Computed values

Compound	Space group	Functional	Result
LiTl3Co2Cl8	P-3m1	r2SCAN+U+rVV10	lithium electric field gradient (V_zz) -0.011 ×10²¹ V/m²; asymmetry parameter of the electric field gradient at Li 0.02; Li quadrupolar coupling magnitude 0.011 MHz; highest-frequency Li NQR line 0.005 MHz; cobalt electric field gradient (V_zz) 0.90 ×10²¹ V/m²; asymmetry parameter of the electric field gradient at Co 0.02
silver(I) telluride (Ag2Te)	Pmmn	DFT (r2SCAN)	silver electric field gradient (V_zz) 4.25 ×10²¹ V/m²; asymmetry parameter of the electric field gradient at Ag 0.04; tellurium electric field gradient (V_zz) -11.7 ×10²¹ V/m²; asymmetry parameter of the electric field gradient at Te 0.93
LaNiRh	Imma	DFT (r2SCAN)	lanthanum electric field gradient (V_zz) -1.48 ×10²¹ V/m²; asymmetry parameter of the electric field gradient at La 0.30; La quadrupolar coupling magnitude 7.38 MHz; highest-frequency La NQR line 1.57 MHz; nickel electric field gradient (V_zz) -3.16 ×10²¹ V/m²; asymmetry parameter of the electric field gradient at Ni 0.84
Hg(PF6)Cl	C2	r2SCAN+rVV10	phosphorus electric field gradient (V_zz) -0.26 ×10²¹ V/m²; asymmetry parameter of the electric field gradient at P 0.43; chlorine electric field gradient (V_zz) 26.5 ×10²¹ V/m²; asymmetry parameter of the electric field gradient at Cl 0.59; Cl quadrupolar coupling magnitude 52.3 MHz; highest-frequency Cl NQR line 27.7 MHz
AgZn2GaAl	P21/m	DFT (r2SCAN)	silver electric field gradient (V_zz) -1.37 ×10²¹ V/m²; asymmetry parameter of the electric field gradient at Ag 0.68; gallium electric field gradient (V_zz) 0.91 ×10²¹ V/m²; asymmetry parameter of the electric field gradient at Ga 0.18; Ga quadrupolar coupling magnitude 3.75 MHz; highest-frequency Ga NQR line 1.89 MHz
YCuTe2	Pnma	r2SCAN+rVV10	yttrium electric field gradient (V_zz) 0.56 ×10²¹ V/m²; asymmetry parameter of the electric field gradient at Y 0.36; copper electric field gradient (V_zz) -2.31 ×10²¹ V/m²; asymmetry parameter of the electric field gradient at Cu 0.85; Cu quadrupolar coupling magnitude 12.3 MHz; highest-frequency Cu NQR line 6.84 MHz
Mn3TeO8	Cmc2_1	r2SCAN+U	tellurium electric field gradient (V_zz) 6.11 ×10²¹ V/m²; asymmetry parameter of the electric field gradient at Te 0.69
LaPdPtGa	P-6m2	DFT (r2SCAN)	palladium electric field gradient (V_zz) 5.56 ×10²¹ V/m²; asymmetry parameter of the electric field gradient at Pd 0.00; Pd quadrupolar coupling magnitude 88.8 MHz; highest-frequency Pd NQR line 26.6 MHz; gallium electric field gradient (V_zz) 9.63 ×10²¹ V/m²; asymmetry parameter of the electric field gradient at Ga 0.00